calcium thiogallate (Cccm, No. 66), holes | r2SCAN with spin–orbit coupling | absolute Seebeck coefficient S(T = 300 K) at doping level N = 1e+18 cm⁻³: 600 μV/K | absolute Seebeck coefficient S(T = 300 K) at doping level N = 1e+19 cm⁻³: 403 μV/K | absolute Seebeck coefficient S(T = 300 K) at doping level N = 1e+20 cm⁻³: 217 μV/K | absolute Seebeck coefficient S(T = 300 K) at doping level N = 1e+21 cm⁻³: 65 μV/K
tenorite (copper(II) oxide) | SCAN | formation energy from the elements: -0.81 eV/atom; vs measured: formation enthalpy -156.06 kJ/mol (298 K)
silver arsenide (Pm-3m, No. 221) | DFT (r2SCAN) | unscreened free-carrier plasma energy ħω_p: 7.03 eV | lowest-energy plasmon: 11.46 eV | plasmonic quality factor −ε1/ε2 at 633 nm: 0.30 | solar absorptance at zero transmittance: 33 % | visible transmittance T_vis at a film thickness of 10 nm: 34 % | average interband dielectric loss factor ε″ over the 800–2500 nm band: 12
V₂CAs MAX phase | DFT (r2SCAN) | shear modulus μ: 130 GPa | Young's modulus (Y): 324 GPa